{"compound": "SbP2O6F2", "space_group": "P-3, #147", "method": "r2SCAN+rVV10", "VB1–VB2 splitting in the spin channel of the VBM [eV]": 2.81}
{"compound": "Ra3RhO6", "space_group": "C2/m", "method": "DFT-r2SCAN", "VB1–VB2 splitting in the spin channel of the VBM [eV]": 0.07}
{"compound": "BaGd2S4", "space_group": "Pnma, #62", "method": "r2SCAN+rVV10", "VB1–VB2 splitting in the spin channel of the VBM [eV]": 0.00}
{"compound": "Rb3Li2VF9", "space_group": "C2/m, #12", "method": "r2SCAN+U", "VB1–VB2 splitting in the spin channel of the VBM [eV]": 1.10, "absolute VBM↑–VBM↓ separation [eV]": 1.18}